When TiBeSi in Pnma is calculated with derived from the RPA on formation and cohesion (on PBEsol's orbitals), the heat released on formation per unit weight in the random phase approximation is 1.852 kJ/g.